DFT results

formula  symmetry  theory  result
Ba2 Co1 O6 Ti1  C2/m  r²SCAN+U  electron mass (along b) 20 m_e; electron mass (at 5° from the normal to the bc plane) 46 m_e
Bi6 Ca1 O20 P4  P-1  r2SCAN  electron mass (at 11° from the normal to the ab plane) 0.74 m_e; electron mass (at 10° from [110]) 2.9 m_e; electron mass (at 12° from [1−10]) 13 m_e
KAg2SbBr6  R3  r²SCAN+rVV10  electron mass (in the ab plane) 0.81 m_e; electron mass (along c) 2.8 m_e
Ba3 P1 Sb2  P-62m  r²SCAN+rVV10  electron mass (in the ab plane) 2.0 m_e; electron mass (along c) 0.078 m_e